Computed values

* Ca3P2F (space group C2/c, No. 15): r2SCAN energy above hull 73 meV/atom, cohesive energy 4.30 eV/atom, density 2.50 g/cm³
* HgGa4Sb4Se (space group R3m, No. 160): r²SCAN+rVV10 energy above hull 27 meV/atom, cohesive energy 2.91 eV/atom, density 6.09 g/cm³, formation energy with spin-orbit coupling -0.234 eV/atom
* Sr2PtHfO6 (space group Fm-3m, No. 225): r2SCAN energy above hull 17 meV/atom, cohesive energy 5.96 eV/atom, density 8.20 g/cm³, formation energy with spin-orbit coupling -2.698 eV/atom
* Cs4AgAuSb2 (space group C2/m, No. 12): r²SCAN+rVV10 energy above hull 1 meV/atom, cohesive energy 2.52 eV/atom, density 5.53 g/cm³, formation energy with spin-orbit coupling -0.559 eV/atom
* Ti3O3N2 (space group Cm, No. 8): r2SCAN energy above hull 36 meV/atom, cohesive energy 6.60 eV/atom, density 3.98 g/cm³
* CdInCrS4 (space group Imma): r2SCAN energy above hull 24 meV/atom, cohesive energy 3.57 eV/atom, density 4.54 g/cm³
* CaLaAgSe2S (space group Cmcm): r²SCAN+rVV10 energy above hull 96 meV/atom, cohesive energy 4.77 eV/atom, density 5.31 g/cm³
* Gd2SeCl4 (space group C2/c, No. 15): r2SCAN energy above hull 7 meV/atom, cohesive energy 4.74 eV/atom, density 5.08 g/cm³
* SrCeEuNbO6 (space group P-1, No. 2): r²SCAN+U (remark: Three compounds that might be among its lowest competing phases, Ce13Eu3O24 (structure by analogy, space group C2, with 40 atoms in its primitive cell), Ce15EuO24 (structure by analogy, space group C2, with 40 atoms in its primitive cell) and Ce7EuO12 (structure by analogy, space group I2_12_12_1, with 40 atoms in its primitive cell), went uncalculated, so the energy above the hull may be too low) energy above hull 14 meV/atom
* NaCu(IO3)3 (space group P-1, No. 2): r2SCAN energy above hull 0.0 meV/atom, cohesive energy 3.05 eV/atom, density 4.87 g/cm³, formation energy with spin-orbit coupling -0.590 eV/atom
* C12H12Dy2N2O16 (space group P-1, No. 2): r²SCAN+rVV10 (remark: 4f levels left out) energy above hull 122 meV/atom, density 2.97 g/cm³
* SrBiS3 (space group P212121, No. 19): r²SCAN+rVV10 energy above hull 0.0 meV/atom, cohesive energy 3.99 eV/atom, density 5.22 g/cm³, formation energy with spin-orbit coupling -1.190 eV/atom
* Sr2Cr2O7 (space group P-1, No. 2): r²SCAN+U energy above hull 70 meV/atom, density 4.12 g/cm³
* C12H12Cl2GaN (space group P21, No. 4): r²SCAN+rVV10 energy above hull 158 meV/atom, cohesive energy 4.85 eV/atom, density 1.68 g/cm³
* CuAuGa2Te4 (space group I-4, No. 82): r²SCAN+rVV10 energy above hull 22 meV/atom, cohesive energy 3.27 eV/atom, density 6.70 g/cm³, formation energy with spin-orbit coupling -0.260 eV/atom
* RbLaMgSe3 (space group Cmcm, No. 63): r²SCAN+rVV10 energy above hull 49 meV/atom, cohesive energy 4.33 eV/atom, density 4.23 g/cm³
* C22H22MnN8O6S2 (space group P-1, No. 2): r²SCAN+rVV10 energy above hull 211 meV/atom, cohesive energy 4.95 eV/atom, density 1.61 g/cm³
* RbAg3Zn4F12 (space group Im-3, No. 204): r2SCAN energy above hull 4 meV/atom, cohesive energy 3.51 eV/atom, density 5.84 g/cm³
* ordered MoTe0.5S1.5 (space group P3m1, No. 156): r²SCAN+rVV10 energy above hull 55 meV/atom, cohesive energy 4.72 eV/atom, density 5.84 g/cm³, formation energy with spin-orbit coupling -0.761 eV/atom
* TlSrSCl (space group R3m, No. 160): r²SCAN+rVV10 energy above hull 38 meV/atom, cohesive energy 4.01 eV/atom, density 4.93 g/cm³, formation energy with spin-orbit coupling -1.806 eV/atom
* C24H20BNa (space group I-42m): r²SCAN+rVV10 energy above hull 142 meV/atom, cohesive energy 5.22 eV/atom, density 1.24 g/cm³
* C9H6AuClN3PS3 (space group P-1, No. 2): r²SCAN+rVV10 energy above hull 363 meV/atom, cohesive energy 4.75 eV/atom, density 2.61 g/cm³, formation energy with spin-orbit coupling 0.072 eV/atom
* Li2ThS3 (space group C2/m, No. 12): r2SCAN energy above hull 38 meV/atom, cohesive energy 4.87 eV/atom, density 4.43 g/cm³, formation energy with spin-orbit coupling -1.875 eV/atom
* SrCa2S3 (space group P-3m1, No. 164): r2SCAN energy above hull 12 meV/atom, cohesive energy 4.92 eV/atom, density 2.98 g/cm³